TiGeO4 in Cmmm by LDA+U => unit cell volume (12 atoms) 119.1 Å³
LiHf4N5 in Immm by r2SCAN => unit cell volume (20 atoms) 227.0 Å³, volume per atom 11.35 Å³
ordered Hf0.4Zr0.6S2 in C2/m by r2SCAN+D3(BJ) => unit cell volume (30 atoms) 677.4 Å³
Mo3Au2Si4 in I4/mmm by r2SCAN => unit cell volume 262.3 Å³, number of atoms in the cell 18
Ba2H3I in P-3m1 by HSEsol => unit cell volume 136.1 Å³, number of formula units Z 1
AgCd2InS4 in I-42m by PBEsol => unit cell volume 389.3 Å³, number of atoms in the cell 16
cubic CsPbBr3 by SevenNet-0 (machine-learned potential) => unit cell volume (5 atoms) 216.9 Å³, volume per atom 43.37 Å³
β-NiAl by OFR2 => unit cell volume (Z = 1) 23.36 Å³
Fe5Ni3 in C222 by EAM (force field) (remark: doubtful: it relaxed to a cell whose proportions differ from the given one's by over 8%) => unit cell volume (16 atoms) 175.1 Å³, volume per atom 10.94 Å³
delta-GaSe in P63mc by PBE+D3(BJ) => unit cell volume (Z = 8) 391.6 Å³
Ni3Fe in R-3m by MEAM (force field) => unit cell volume (hexagonal axes, Z = 3) 134.4 Å³, volume per atom 11.20 Å³
BeSnP2 in I-42d by r2SCAN => unit cell volume 317.9 Å³, number of formula units Z 4
ZrNb3 in Fm-3m by PBEsol+SOC => unit cell volume 294.0 Å³, number of atoms in the cell 16
KNaS in P63/mmc by HSE06 => unit cell volume 155.5 Å³, number of atoms in the cell 6, volume per atom 25.92 Å³
Cd3HgS2SeTe in Amm2 by PBEsol => unit cell volume 448.8 Å³, number of formula units Z 2
Mg2Cd2Se3Te in R3m by HSE06 => unit cell volume (hexagonal axes) 701.7 Å³, number of atoms in the cell 24
TlBiS2 in P63/mmc by r2SCAN => unit cell volume (Z = 2) 218.2 Å³
Cs2Pb2I3ClBr2 in Fmmm by SevenNet-0 (machine-learned potential) => unit cell volume 1874 Å³, number of atoms in the cell 40, volume per atom 46.86 Å³
SrCdS2O8 in R-3 by SevenNet-l3i5 (machine-learned potential) => unit cell volume (hexagonal axes, 36 atoms) 474.9 Å³
CoFe3 in P4/mmm by MEAM (force field) => unit cell volume (4 atoms) 46.65 Å³
MgZnO2 in P3m1 by WC => unit cell volume 47.72 Å³, number of formula units Z 1
ZrPtP2Br2 in Pm by rVV10 => unit cell volume (Z = 1) 139.2 Å³
Sr16SbSi7O32 in P1 by r2SCAN0 => unit cell volume (56 atoms) 791.8 Å³
Sb2PoSe2 in R3m by r2SCAN+rVV10 => unit cell volume (hexagonal axes) 440.7 Å³, number of formula units Z 3, volume per atom 29.38 Å³